Simulation summary

crystal	symmetry	functional	result
intermetallic Lu2Mn3Fe	R-3m	DFT-PBEsol	unit cell volume (hexagonal axes) 258.3 Å³; number of atoms in the cell 18
Hg2STe	P3m1	AM05	volume of the unit cell 122.2 Å³; number of formula units Z 1
Fe7Co	Cmmm	DFT-r2SCAN	volume of the conventional unit cell 185.1 Å³; number of formula units Z 2
magnesium mercury telluride MgHg3Te4	P-43m	r²SCAN+rVV10	unit cell volume 275.1 Å³; number of formula units Z 1
lanthanum magnesium lead hydride LaMgPbH	P4/nmm	DFT-r2SCAN	unit-cell volume 175.3 Å³; number of formula units Z 2
KPCl6	F-43m	r²SCAN+rVV10	volume of the conventional unit cell (Z = 4) 843.8 Å³; volume per atom 26.37 Å³
NaBSe2	I-42d	DFT-PBEsol	cell volume (16 atoms) 310.9 Å³
yttrium cobalt platinum carbide Y2CoPtC	P4/mmm	PET-OMat-S (machine-learned potential)	unit cell volume 88.52 Å³; number of atoms in the cell 5